DFT results

Cd2Pb6SSe6Te (I4mm) was studied in PBEsol, where its unit-cell volume equals 870.9 Å³, its number of atoms in the cell equals 32 and its volume per atom equals 27.22 Å³.
Within PET-OMAD-S (machine-learned potential), SiSn (R-3m) is found to have a unit-cell volume (hexagonal axes) of 318.0 Å³ and a number of formula units Z of 6.
Within HSE06, Ba2O6SnZr (R-3) is found to have a unit-cell volume (hexagonal axes) of 430.1 Å³ and a number of formula units Z of 3.
GeO8Si3 (P3m1) was studied in SevenNet-l3i5 (machine-learned potential), where its unit-cell volume equals 218.3 Å³, its number of atoms in the cell equals 12 and its volume per atom equals 18.19 Å³.
rubidium aluminate (Fd-3m) was studied in CHGNet 0.3.0 (machine-learned potential), where its unit-cell volume (32 atoms) equals 532.5 Å³.
LiBi (P4/mmm) was studied in PET-MAD-S 1.6 (machine-learned potential), where its unit-cell volume (Z = 1) equals 47.64 Å³ and its volume per atom equals 23.82 Å³.
Within LDA, chalcopyrite silver gallium disulfide (I-42d) is found to have a unit-cell volume (16 atoms) of 328.1 Å³ and a volume per atom of 20.51 Å³.
YAgSi (Pnma) was studied in PBEsol, where its unit-cell volume equals 232.0 Å³ and its number of formula units Z equals 4.